Calculated properties

| Compound | Space group | System | Method | Electronic heat capacity coefficient γ [mJ/(mol K²)] |
|---|---|---|---|---|
| rhombohedral Ba1 Fe1 La2 | R-3m | - | PBEsol+DMFT | 11.824 |
| tetragonal Al5 Ti4 | I4/mmm | - | PBEsol+DMFT | 22.365 |
| trigonal O1 Ti6 | P-31m | +2% uniaxial strain along [11-20], other dimensions held | PBEsol+DMFT | 14.413 |
| orthorhombic Co1 I1 Te1 | Pmmn | sheet, 1 layer | PBEsol+DMFT | 3.411 |
| orthorhombic Co1 W5 | Cmmm | - | PBEsol+DMFT | 40.776 |
| orthorhombic N4 V2 Zr1 | Cmcm | - | PBEsol+DMFT | 8.246 |
| tetragonal Co1 Ir1 Lu2 | P4/mmm | on the lattice of Sc2IrCo | PBEsol+DMFT | 6.892 |
| orthorhombic Co4 Ga3 V1 | Cmcm | - | PBEsol+DMFT | 39.816 |
| cubic Co2 Ga1 Ir1 | F-43m | (110)-oriented surface, 4.1 Å film | PBEsol+DMFT | 83.64 |
| rhombohedral C2 V2 Zr1 | R-3m | on the lattice of TaV2C2 | PBEsol+DMFT | 6.265 |
| cubic Cr1 Ge1 Mn1 V1 | F-43m | -2.4% uniaxial strain along [110] | PBEsol+DMFT | 17.560 |
| WNb2Si2 | P4/mbm | - | PBEsol+DMFT | 7.265 |
| monoclinic Cl1 Cu1 I1 | C2/m | sheet, 1 layer | PBEsol+DMFT | 5.796 |
| tetragonal Ag1 Co1 Ir1 Ti1 | P4222 | - | PBEsol+DMFT | 21.016 |
| tetragonal Rh2 Ta5 | I4/mmm | - | PBEsol+DMFT | 17.199 |
| TaCo3 | P63/mmc | (10-10) surface, 8.8 Å film | PBEsol+DMFT | 23.480 |